Simulation summary

Na2Sc2PaSe6 (C2/m) was studied in r2SCAN+rVV10, where its Na-site V_zz equals -0.183 ×10²¹ V/m², its sodium electric field gradient (EFG) asymmetry parameter equals 0.33, its magnitude of the Na quadrupole coupling constant equals 0.459 MHz, its highest NQR transition frequency for Na equals 0.234 MHz, its Sc-site V_zz equals 0.32 ×10²¹ V/m² and its scandium electric field gradient (EFG) asymmetry parameter equals 0.31.
Within AM05, the (010) surface of LaY2RhPd2Sn3 (Amm2) (19.4 Å film) (remark: doubtful: it includes the strain energy of another functional's geometry) is found to have a surface formation energy of 1.4 J m⁻².
Within HSE06 + spin-orbit coupling, holes in monoclinic RbH2PO4 (P21/m) (remark: The holes are so heavy that they may hop rather than move in bands, which the calculation assumes) is found to have a thermoelectric power at 900 K and a carrier density of 1e+18 cm⁻³ of 804 μV K⁻¹, a thermoelectric power at 900 K and a carrier density of 1e+19 cm⁻³ of 606 μV K⁻¹, a thermoelectric power at 900 K and a carrier density of 1e+20 cm⁻³ of 408 μV K⁻¹ and a thermoelectric power at 900 K and a carrier density of 1e+21 cm⁻³ of 209 μV K⁻¹.
Mg2HfFeRh4 (P4/mmm) was studied in r2SCAN + spin-orbit coupling, where its magnetocrystalline anisotropy constant equals -0.45 MJ/m³, its magnetocrystalline energy equals -0.33 meV per magnetic atom and its spin magnetization μ₀M equals 0.43 T.
Within DFT-r2SCAN, CaSnF6 (R-3) is found to have a conduction-band effective mass parallel to the ab plane of 0.77 m_0 and an electron effective mass along [001] of 0.75 m_0.
MnFeIr2Co2In2 (P-4m2) (P-4m2 ordering, 67% unlike pairs) was studied in DFT-PBEsol, where its net spin moment equals 1.2 μB/atom.
CrVSe5 (P21/m) was studied in r2SCAN+rVV10, where its largest sphere-integrated spin magnetisation equals 2.69 μB.
Within DFT-r2SCAN, BaRh2B2 (I4/mmm) is found to have a Ba-site V_zz of -21.3 ×10²¹ V/m², a barium electric field gradient (EFG) asymmetry parameter of 0.00, a magnitude of the Ba quadrupole coupling constant of 122 MHz, a highest NQR transition frequency for Ba of 60.9 MHz, a Rh-site V_zz of 9.40 ×10²¹ V/m² and a rhodium electric field gradient (EFG) asymmetry parameter of 0.00.
Within r2SCAN+rVV10, MnTa3Se8 (Imm2) is found to have a magnetization of 0.058 T and a spin polarization at the Fermi level of -20 %.
Within r2SCAN with HSE06 band edges, a missing sulfur atom in enargite-type Cu3SbS4 (at (0, 0.18, 0.64) on Wyckoff site 2a, growth optimized to form this defect) (remark: further charges may be stable) is found to have a midgap formation energy of 0.73 eV.
Within r2SCAN+rVV10, Zr5PbB8Bi (P3m1) is found to have a density of 7.80 g/cm3, a decomposition energy ΔE_d (compound minus competing phases) of 57 meV atom⁻¹, a crystal binding energy relative to isolated atoms of 6.61 eV per atom and a Fermi-level density of states of 0.24 per eV per atom.
Within DFT-r2SCAN, MgCu2GeSe3Te (Cm) (in the MgCu2SiSe3Te lattice) is found to have a calculated minimum direct energy gap of 0.509 eV.
Within WC, YAgCuPb (F-43m) is found to have a bulk modulus K of 88 GPa.
kyawthuite (BiSbO4) was studied in PBE+D3, where its enthalpy of formation equals -1.4 eV per atom.
Within PET-OMat-S (machine-learned potential), ReMoSe4 (Cmmm) (remark: doubtful: it relaxed to a cell whose proportions differ from the given one's by over 8%; without LO-TO splitting) is found to have a highest-frequency Γ mode without LO–TO splitting of 258 cm⁻¹.
Within r2SCAN+rVV10, Tl3Ho2ScSe6 (C2/m) is found to have an average volume per atom of 27 Å^3/atom.
Within r2SCAN+rVV10, Cs3CeSc2Te6 (C2/m) is found to have a net spin moment of 0.0 μB/atom.
Within DFT-r2SCAN, CaLaIr4Si4 (P4/mmm) is found to have an ε′(633 nm) of 3.2 and an imaginary part of the dielectric function at 633 nm of 15.
Within derived from AMSET without the carriers' screening of phonons (r2SCAN's bands fitted to HSE06's, with spin-orbit coupling), and from the phonons' Boltzmann equation (r2SCAN), ordered AgGaSe0.5S1.5 (C2) is found to have a figure of merit zT at 600 K and optimal hole doping, with κ_l scaled from its 300 K value of 0.68.
Within DFT-r2SCAN, Ni12Pt3Cu (P4/mmm) is found to have a net spin moment of 0.6 μB/atom.
Within DFT-HSE06, KMnO2 (P2/c) is found to have a calculated bandgap of 4.0 eV.
Ni3Rh7 (C2/m) was studied in r2SCAN + spin-orbit coupling, where its spin magnetization μ₀M equals 0.59 T.
CaPdGe3 (P2/m) was studied in DFT-r2SCAN, where its ρλ product along the least favorable axis equals 49.8 ×10⁻¹⁶ Ω m².
Within r2SCAN+rVV10, La4SBr5 (C2/m) is found to have an interband ε_2 at 0.5 eV of 7.6, an interband ε_2 at 0.75 eV of 16, an interband ε_2 at 1 eV of 18, an interband ε_2 at 1.25 eV of 13, an interband ε_2 at 1.5 eV of 13 and an interband ε_2 at 2 eV of 5.4.
Within r2SCAN+rVV10, La2CoTiS5 (P21/c) is found to have an enthalpy of formation of -1.9 eV per atom.
The (100) face of SrLaO (C2/m) (terminated by Sr over Sr and 2 La) was studied in r2SCAN+rVV10, where its surface formation energy equals 0.4 J m⁻².
Ti3Co5B2 (P4/mbm) was studied in DFT-r2SCAN, where its density equals 7.06 g/cm3, its decomposition energy ΔE_d (compound minus competing phases) equals 15 meV atom⁻¹ and its Fermi-level density of states equals 0.37 per eV per atom.
LaYIr2Al (C2) was studied in LDA+U+SOC, where its mean density of states in a window of roughly ±0.4 eV centred on E_F equals 0.622 states/eV per atom.
Within DFT-r2SCAN, DyAsTe (Pnma) (remark: 4f levels left out) is found to have a band gap pressure coefficient of 0.5 meV/GPa, a calculated band-gap deformation potential dE_g/d ln V of -0.04 eV, a calculated a_V (lowest direct gap) of -0.54 eV and a bulk modulus −V(∂P/∂V) of 70.2 GPa.
Within DFT-r2SCAN, the (110) face of Mg4Rh7P6 (Im-3m) (terminated by Mg2RhP2 over 2 Rh) is found to have a vacuum work function of 3.6 eV.
Within DFT-r2SCAN, Y3Au4Si4 (Immm) is found to have an elastic constant C11 of 168 GPa, an elastic constant C12 of 63.8 GPa, an elastic constant C13 of 73.5 GPa, an elastic constant C22 of 222 GPa, an elastic constant C23 of 96.6 GPa and an elastic constant C33 of 232 GPa.
Within DFT-r2SCAN, the (110) face of ordered Mg0.5Zn0.5SiAs2 (I-4) (terminated by MgSiAs2 over As, from the bulk band edges) is found to have a surface EA of 3.6 eV.